Ba7ZnFe8As16O44 [#6] was studied in r2SCAN+U, where its volume of the unit cell (76 atoms) equals 1221 Å³.
Within HSE, ZnAl2HfN4 [#121] is found to have a volume of the unit cell of 189.4 Å³ and a number of formula units Z of 2.
Ti2WAl2Ga [#12] was studied in r²SCAN, where its volume of the unit cell (Z = 2) equals 192.1 Å³.
ZrTaRu2 [Fm-3m] was studied in HSE, where its volume of the unit cell equals 260.2 Å³ and its number of formula units Z equals 4.
Within LDA, NpGa6 [#123] is found to have a volume of the unit cell (Z = 1) of 192.0 Å³.
Within HSE, RbNa2Au3Sb2 [#166] is found to have a volume of the unit cell (hexagonal axes, 24 atoms) of 666.2 Å³ and a volume per atom of 27.76 Å³.
ZrOs8B [P-31m] was studied in r²SCAN, where its volume of the unit cell equals 140.0 Å³ and its number of formula units Z equals 1.
delafossite LaCuO2 [R-3m] was studied in r²SCAN, where its volume of the unit cell (hexagonal axes, 12 atoms) equals 217.0 Å³.
Within rev-vdW-DF2, LuHBrI [#156] is found to have a volume of the unit cell (Z = 4) of 368.7 Å³.
Within PET-MAD-S 1.6 (machine-learned potential), Pb2SnSSe2 [#164] is found to have a volume of the unit cell (Z = 1) of 167.7 Å³.
Within r²SCAN, Ti2VH6 [#139] is found to have a volume of the unit cell (Z = 2) of 124.2 Å³.
CoCu2 [#164] was studied in MEAM (force field), where its volume of the unit cell equals 34.95 Å³ and its number of formula units Z equals 1.
Within rVV10, TaS5 [P21/m] is found to have a volume of the unit cell of 264.1 Å³ and a number of formula units Z of 2.
TaVC [P3m1] was studied in r²SCAN, where its volume of the unit cell equals 37.07 Å³ and its number of atoms in the cell equals 3.
Within r²SCAN, MgTi3Pt4 [Pmma] is found to have a volume of the unit cell (16 atoms) of 247.7 Å³.
NiRhPt14 [#38] was studied in r²SCAN, where its volume of the unit cell (32 atoms) equals 482.2 Å³.
Hg3SeTe2 [#156] was studied in Stillinger-Weber (force field), where its volume of the unit cell equals 190.6 Å³ and its number of formula units Z equals 1.
Y3Cu4Zn2 [C2/m] was studied in SevenNet-l3i5 (machine-learned potential), where its volume of the unit cell (18 atoms) equals 341.4 Å³.
RbMn2CuSb2 [#139] was studied in r2SCAN+rVV10, where its volume of the unit cell equals 334.6 Å³ and its number of formula units Z equals 2.
Within r²SCAN, PaHfTc2 [#225] is found to have a volume of the unit cell (16 atoms) of 299.4 Å³.
Within Hartree-Fock+SOC, BaZrO3 [I4/mcm] (remark: doubtful) is found to have a volume of the unit cell (Z = 4) of 302.7 Å³ and a volume per atom of 15.14 Å³.
Within r2SCAN+D3(BJ)-ATM, wolframite InTaO4 is found to have a volume of the unit cell (12 atoms) of 144.3 Å³ and a volume per atom of 12.03 Å³.
Ce2TeSeCl2 [#99] was studied in GGA-PBEsol, where its volume of the unit cell equals 148.9 Å³, its number of atoms in the cell equals 6 and its volume per atom equals 24.82 Å³.
WRuSiGe3 [Cm] was studied in GGA-PBEsol, where its volume of the unit cell (Z = 2) equals 172.3 Å³ and its volume per atom equals 14.36 Å³.
Within PET-OMat-S (machine-learned potential), Ca2SbNbTe6 [#164] is found to have a volume of the unit cell of 362.2 Å³ and a number of formula units Z of 1.
Within GGA-PBE, BaIrSi3 [I4mm] is found to have a volume of the unit cell (Z = 2) of 195.3 Å³.
Within r²SCAN, GaRhI6 [#43] is found to have a volume of the unit cell (Z = 8) of 2276 Å³.
BiSeBr [#62] was studied in r²SCAN, where its volume of the unit cell equals 384.8 Å³ and its number of formula units Z equals 4.
Within GGA-PBE, InCu3O2 [R-3m] is found to have a volume of the unit cell (hexagonal axes) of 299.7 Å³ and a number of atoms in the cell of 18.
Within r²SCAN, La6RhIr2N [#146] is found to have a volume of the unit cell (hexagonal axes) of 840.0 Å³, a number of atoms in the cell of 30 and a volume per atom of 28.00 Å³.
Na5LiF6 [#12] was studied in PET-MAD-S 1.6 (machine-learned potential), where its volume of the unit cell equals 276.1 Å³ and its number of formula units Z equals 2.
Ir21AlCd2 [Immm] was studied in PET-MAD-S 1.6 (machine-learned potential), where its volume of the unit cell equals 695.2 Å³, its number of atoms in the cell equals 48 and its volume per atom equals 14.48 Å³.